Computed values

Calculations on Sc2O2Te [I4/mmm] with r²SCAN yield a hole Fröhlich coupling constant of 1.67, a hole polaron stabilization energy of 60 meV, a polaron mass for holes of 0.66 m0 and a mean polar LO phonon energy of 34 meV.
With r²SCAN, we obtain for B4O8Te [C2/c, No. 15] a hole Fröhlich coupling constant of 5.99 and a mean polar LO phonon energy of 67 meV.
Calculations on ErRbTe3Zn [Cmcm, No. 63] with r2SCAN+rVV10 and r2SCAN yield a hole Fröhlich coupling constant of 1.54, a hole polaron stabilization energy of 27 meV, a polaron mass for holes of 0.56 m0 and a mean polar LO phonon energy of 17 meV.
With r²SCAN, we obtain for O11Zr6 [Pmm2, No. 25] a hole Fröhlich coupling constant of 3.64, a hole polaron stabilization energy of 222 meV and a mean polar LO phonon energy of 57 meV.